Computed values

crystal; symmetry; case; method; calculated band gap Eg [eV]
Ra2MnPuO6; Fm-3m; -; r²SCAN+U; 1.01
C10H6B2F4N4; C2/m; at 4 GPa; HSE06+D3(BJ); 4.75
selenium(IV) oxide (SeO2); Pmc21, no. 26; (100) plane strained biaxially by +1.5%, remaining dimensions unchanged; HSE06+D3; 5.20
Al1 B2 N3; Cm, no. 8; -1% isotropic strain within the (001) plane; PBEsol0; 4.66